RbBeMnS₃ (rubidium beryllium manganese sulfide) (Cmcm) / DFT (r2SCAN) / minimum Be–S interatomic distance: 2.11 Å / minimum Mn–S interatomic distance: 2.39 Å / minimum Rb–S interatomic distance: 3.23 Å
94SiO₂·6MgO glass / r2SCAN+rVV10 (remark: a learned potential made the glass) / harmonic heat capacity at 100 K: 0.265 J g⁻¹ K⁻¹ / harmonic heat capacity at 150 K: 0.416 J g⁻¹ K⁻¹ / harmonic heat capacity at 200 K: 0.543 J g⁻¹ K⁻¹ / harmonic heat capacity at 250 K: 0.650 J g⁻¹ K⁻¹ / harmonic heat capacity at 300 K: 0.741 J g⁻¹ K⁻¹ / harmonic heat capacity at 400 K: 0.879 J g⁻¹ K⁻¹
C₁₄H₁₄CdN₂O₅S₂ (C2/c) / r2SCAN+rVV10 / valence-band separation E_v1 − E_v2: 0.00 eV
Cs₂Cd₂PBi (P4mm) / DFT (PBEsol) / lowest q = 0 optical phonon frequency ν_opt (minus sign if imaginary): 37.37 cm⁻¹
UGeH (Cmcm) / DFT (r2SCAN) / U local moment: 2.12 μ_B / H local moment: 0.04 μ_B
K₆CoSe₄ (potassium cobalt selenide) (P6₃mc), XPS Co 2p signal, reference: CoTe2, in space group 164 / DFT (r2SCAN) / initial-state BE shift: -0.06 eV
rutile SnO₂, (101) facet, film thickness 10.7 Å / HSEsol / surface electron affinity: 6.13 eV [experimental value: SnO2 (P42/mnm): surface electron affinity 4.9 eV]
Ag₂CdPuO₆ (silver cadmium plutonium oxide) (R3̄) / hybrid DFT (HSE06) / theoretical spin-resolved band gap (one channel): 3.07 eV
BaZn(CO3)F2 (P63/m) / DFT (r2SCAN) / electron polaron coupling constant α: 3.60 / electron polaron binding energy E_p: 162 meV / electron polaron mass: 1.2 m0 / averaged LO-phonon energy E_LO: 43 meV
GdYO₃ (gadolinium yttrium oxide) (Pnma) / DFT (r2SCAN) / B/G: 2.34 / longitudinal acoustic velocity: 5.83 km s⁻¹ / shear sound velocity: 3.04 km s⁻¹ / average sound speed v_avg: 3.40 km s⁻¹ / T_D: 416 K / κ_L,min: 1.1 W/(m·K)
Sn2OF5 (C2/m) / r2SCAN with independent particles and HSE06's gap, at long wavelengths / static birefringence Δn (IPA): 0.056 / static refractive index in the independent-particle approximation: 1.67
SnGe₇ (tin germanide) (P4̄3m), dilute-limit Sr incorporation / DFT (r2SCAN) (remark: it replaces Ge) / dissolution energy at saturation: 3.11 eV / change in volume on solute incorporation: 15.3 Å³ per solute atom
monoclinic AlNbO4 (C2/m) / DFT (r2SCAN) / density: 4.33 g/cm^3 / formation energy ΔE_cp relative to the most competing phases: -27 meV per atom / E_coh: 6.66 eV atom⁻¹
TaCr₂Si₆ (tantalum chromium silicide) (C222) / DFT (r2SCAN) / magnitude of the Cr spin magnetic moment with spin-orbit coupling: 0.68 μ_B
BaCa₂Zn₂Ge₂ (barium calcium zinc germanide) (R3̄m) / DFT (r2SCAN) / second-order elastic constant C11: 82.2 GPa / second-order elastic constant C12: 14.0 GPa / second-order elastic constant C13: 32.1 GPa / second-order elastic constant C33: 44.9 GPa / second-order elastic constant C44: 32.8 GPa / second-order elastic constant C14: 8.1 GPa
antifluorite Ir₂P(100)/tetragonal BaSrTi₂O₆(110) [perovskite (100)] / r2SCAN+rVV10 / closest atomic contact across the interface: 2.10 Å / interfacial dipole energy: 0.19 eV
Au₂SrSiSe₄ (I222) / r2SCAN+rVV10 / compression modulus: 34 GPa
PbSiO₄ (I4̄) / hybrid DFT (HSE06) / theoretical electronic band gap: 3.46 eV
Y₄Te₂SeS₄ (C2/m) / r2SCAN+rVV10 / modulus of rigidity (G): 30.8 GPa / Young's modulus: 78.8 GPa / Poisson's ratio ν: 0.28 / density: 4.66 g/cm^3 / bulk modulus: 59.5 GPa / universal elastic anisotropy (A_U): 0.26
P-4m2 Si3Ge(110) [diamond structure (100)] on P4/nmm WO3(001) / r2SCAN+rVV10 / interfacial work of separation: 1.46 J/m² / closest atomic contact across the interface: 1.66 Å
NaAuH₂ (sodium gold hydride) (R3̄m) / PBEsol+D3 (remark: doubtful) / directional harmonic mean hole mass ⟨1/m_h*⟩⁻¹: 0.374 m0
GaIn₄P₄Sb (Cm), O_P center (site 2 of 4), 1 of 12 replaced / r2SCAN+D3(BJ) / ΔE_sub: -0.76 eV
HfFe₄Ge₂ (hafnium iron germanide) (P4₂/mnm), (100) facet, film thickness 3.5 Å / PBEsol+DMFT / max. long-lived d moment (PM state): 2.573 μ_B / largest instantaneous d-shell magnetic moment: 2.781 μ_B
YCd₂BiO₆ (yttrium cadmium bismuth oxide) (R3) / HISS / elastic constant C13: 110.0 GPa / elastic constant C33: 200.8 GPa / elastic constant C44: 70.81 GPa / ν_H: 0.316 / longitudinal sound velocity v_l (polycrystalline): 5.751 km s⁻¹ / polycrystalline shear wave velocity: 2.985 km s⁻¹